crystal & space group & theory & bare plasma frequency ωpl [eV] & root mean square (RMS) electron velocity on the Fermi surface [×10⁵ m/s] & product of resistivity and mean free path [×10⁻¹⁶ Ω m²] & minimum plasma energy ħω_p [eV] & maximum plasma frequency [eV] & product of resistivity and electron mean free path along the most favourable axis [×10⁻¹⁶ Ω m²] \\
\hline
ZrMnGa & Imma & r²SCAN & 3.58 & 3.50 & 14.9 & 3.25 & 4.09 & 11.6 \\
Co5Pt & P4/mmm & r²SCAN & 6.77 & 5.15 & 7.21 & 6.11 & 7.07 & 6.06 \\
Y2Pt6P & R-3m & r²SCAN & 4.50 & 6.95 & 17.8 & 3.93 & 5.47 & 12.7 \\
Hf4GaSb & P4/mcc & r²SCAN & 3.19 & 4.45 & 23.7 & 2.47 & 4.29 & 14.4 \\
BaLa3(BO3)4 & R32 & r²SCAN & 0.83 & 0.81 & 60.8 & 0.75 & 0.87 & 56.3 \\
BaCu2BiSb & P4/nmm & r²SCAN+rVV10 & 4.48 & 7.78 & 20.9 & 2.22 & 5.26 & 15.7 \\
La2Mg4CuAu & Amm2 & r²SCAN & 3.43 & 4.41 & 19.3 & 3.14 & 3.92 & 15.2 \\
Nb12IrIn3 & Pmmm & r²SCAN & 2.62 & 2.20 & 17.6 & 2.17 & 3.11 & 14.2 \\